Simulation summary

Crystal; Space group; Method; Remark; Result
RuTa3O8; Cmmm; SCAN; -; cell volume (24 atoms) 275.5 Å³
KMo2O6F; No. 15; r2SCAN meta-GGA; -; unit cell volume (Z = 4) 550.0 Å³
RbTaF3; No. 221; MS-PBEl; doubtful: the cells may be in different spin or electronic states, so their differences needn't come from the stated change; volume of the unit cell (Z = 1) 82.79 Å³
CoAu8; No. 139; PET-OMat-S (machine-learned potential); not the ground state; "cell volume 312.1 Å³; number of atoms in the cell 18"
LiC; No. 194; DFT (PBEsol); -; "conventional cell volume 43.83 Å³; number of formula units Z 2"
Br (elemental bromine); No. 64; PET-MAD-S 1.6+D3(BJ) (machine-learned potential); -; conventional cell volume (8 atoms) 250.1 Å³
GdNiSb; F-43m; r2SCAN meta-GGA; -; "unit cell volume 259.2 Å³; number of formula units Z 4; volume per atom 21.60 Å³"
HoNi4In6; No. 121; r2SCAN meta-GGA; -; "cell volume 416.5 Å³; number of atoms in the cell 22"
Nd2BiO2; No. 139; HSEsol; -; cell volume V (Z = 2) 219.3 Å³
SnO (tin(II) oxide); No. 31; rev-vdW-DF2; -; "volume of the conventional unit cell 76.19 Å³; number of formula units Z 2"
BaMg2AgZn; I4mm; DFT-LDA; -; "unit cell volume 242.4 Å³; number of formula units Z 2"
Cu6AlSn; No. 187; HISS; -; "volume of the conventional unit cell 106.9 Å³; number of formula units Z 1"
stannite copper cadmium tin selenide; No. 121; PET-OMat-S (machine-learned potential); -; volume of the conventional unit cell (16 atoms) 405.3 Å³
LaRuAsO; No. 129; MACE-MPA-0 (machine-learned potential); -; "conventional cell volume 141.4 Å³; number of atoms in the cell 8; volume per atom 17.67 Å³"
LaW4N5; No. 123; r2SCAN meta-GGA; -; unit cell volume (Z = 1) 124.6 Å³
HfTiNbGa; No. 99; HSE06 hybrid DFT; -; "unit cell volume 72.11 Å³; number of atoms in the cell 4"
Ba2Au6SiGe; No. 99; PET-OMat-S (machine-learned potential); -; cell volume V (10 atoms) 237.0 Å³
BaCoIO6; No. 149; r2SCAN meta-GGA; -; "conventional cell volume 129.1 Å³; number of atoms in the cell 9"
BaMgAu2Sn; No. 119; OFR2; -; "unit-cell volume 248.4 Å³; number of formula units Z 2"
Lu2O(SeO3)2; No. 138; HSE06 hybrid DFT; -; unit cell volume (Z = 4) 560.6 Å³
Li2Ca2Br3Cl3; No. 1; HSE06 hybrid DFT; -; "unit-cell volume 264.2 Å³; number of atoms in the cell 10"
NaMgBO3; No. 15; r2SCAN+rVV10; -; unit-cell volume (24 atoms) 234.7 Å³
GaSbO4 (gallium antimonate); No. 109; HSEsol; -; cell volume (24 atoms) 251.5 Å³
Ti8Si; C2/c; r2SCAN meta-GGA; -; volume of the unit cell (36 atoms) 594.7 Å³
ScTaB3; Cmcm; r2SCAN meta-GGA; -; "cell volume 208.4 Å³; number of formula units Z 4"
LiLaC; No. 131; r2SCAN meta-GGA; -; cell volume V (Z = 2) 115.2 Å³
Ca2BeMnO5; No. 36; r2SCAN+U; -; "unit-cell volume (Z = 4) 383.0 Å³; volume per atom 10.64 Å³"
BaGa2B2O7; No. 63; DFT (PBEsol); -; "cell volume 589.2 Å³; number of formula units Z 4; volume per atom 12.28 Å³"
Rb2GeF2Cl4; C2/m; HSE06 hybrid DFT; -; "cell volume 481.9 Å³; number of formula units Z 2"
In4N2PAs; I-4; DFT-LDA; -; conventional cell volume (16 atoms) 320.1 Å³
Ti3ZrBi2P2; P-6m2; r2SCAN meta-GGA; -; "volume of the unit cell 313.6 Å³; number of formula units Z 2; volume per atom 19.60 Å³"
NbCo2Ag; No. 221; PET-OMat-S (machine-learned potential); -; volume of the conventional unit cell (Z = 4) 227.8 Å³